Calculated properties

We ran PET-OMat-S (machine-learned potential) on orthorhombic LaAsTe (Pnma, orthorhombic) and found that its cell volume V is 346.9 Å³ and its number of atoms in the cell is 12. We ran PET-OMAD-S (machine-learned potential) on monoclinic PbPtS₃Se (C2/m, monoclinic) and found that its cell volume V (24 atoms) is 574.0 Å³.